| crystal | space group | theory | result |
|---|---|---|---|
| trigonal BiAlSbO6 | P-31c | r²SCAN | elastic constant (C11) 309 GPa; elastic constant (C12) 121 GPa; elastic constant (C13) 105 GPa; elastic constant (C33) 216 GPa; elastic constant (C44) 98.8 GPa; elastic constant (C15) 20.0 GPa |
| triclinic AuTeCl7 | P-1 | r2SCAN+rVV10 | elastic constant (C11) 27.7 GPa; elastic constant (C12) 8.0 GPa; elastic constant (C13) 7.9 GPa; elastic constant (C22) 16.3 GPa; elastic constant (C23) 7.9 GPa; elastic constant (C33) 12.8 GPa |
| Sr4Zn3Ge | Pmm2 | r²SCAN | elastic constant (C11) 64.9 GPa; elastic constant (C12) 17.6 GPa; elastic constant (C13) 19.6 GPa; elastic constant (C22) 50.9 GPa; elastic constant (C23) 21.5 GPa; elastic constant (C33) 35.3 GPa |
| monoclinic La4IrSeS2 | P2/m | r2SCAN+rVV10 | elastic constant (C44) 55.5 GPa; elastic constant (C55) 30.7 GPa; elastic constant (C66) 39.5 GPa; elastic constant (C15) 1.2 GPa; elastic constant (C25) 15.5 GPa; elastic constant (C35) 5.8 GPa |
| HfTiAg2 | P4mm | r²SCAN | elastic constant (C11) 156 GPa; elastic constant (C12) 98.6 GPa; elastic constant (C13) 103 GPa; elastic constant (C33) 157 GPa; elastic constant (C44) 76.4 GPa; elastic constant (C66) 83.0 GPa |
| orthorhombic CaLaNiZn | Amm2 | r²SCAN | elastic constant (C44) 21.0 GPa; elastic constant (C55) 21.3 GPa; elastic constant (C66) 23.1 GPa |
| monoclinic Ba(O2)2 | C2 | r²SCAN | elastic constant (C11) 102 GPa; elastic constant (C12) 35.6 GPa; elastic constant (C13) 34.5 GPa; elastic constant (C22) 57.6 GPa; elastic constant (C23) 19.1 GPa; elastic constant (C33) 49.4 GPa |
| cubic HfOSe | P213 | r²SCAN | elastic constant (C11) 215 GPa; elastic constant (C12) 104 GPa; elastic constant (C44) 65.3 GPa |